Formula, Space group, Functional, Remark, Result
YCr2SiC, "Cmcm, #63", r2SCAN, -, volume of the conventional unit cell 296.8 Å³; number of atoms in the cell 20
Fe3Cu3Sb2As, "P-6, #174", HSE06, not the ground state, unit cell volume (9 atoms) 151.3 Å³
alpha′-CoFe, -, PBEsol, -, cell volume V (2 atoms) 22.20 Å³
B2 WMo, Pm-3m, r2SCAN, -, unit-cell volume 31.53 Å³; number of formula units Z 1
PdAu2Sn4, "R-3m, #166", r2SCAN+rVV10, -, unit cell volume (hexagonal axes) 475.3 Å³; number of formula units Z 3
TaCoRh2, "P4/mmm, #123", BEEF-vdW, -, unit cell volume 56.22 Å³; number of atoms in the cell 4
Ag4Hg2Sn2Se7S, "Pm, #6", PBEsol, -, unit cell volume 430.4 Å³; number of atoms in the cell 16
LiCaAs, "Pnma, #62", vdW-DF-cx, -, unit cell volume (Z = 4) 242.2 Å³
NaCaAsO4, "Cmcm, #63", r2SCAN, -, conventional cell volume (Z = 4) 382.8 Å³
BaLaTi2N4, "P4mm, #99", r2SCAN, -, cell volume V 119.7 Å³; number of atoms in the cell 8; volume per atom 14.96 Å³
AuSn, Fm-3m, PBEsol, -, volume of the unit cell (Z = 4) 180.2 Å³; volume per atom 22.53 Å³
AuAg, "P-6m2, #187", EAM (force field), -, conventional cell volume (2 atoms) 33.69 Å³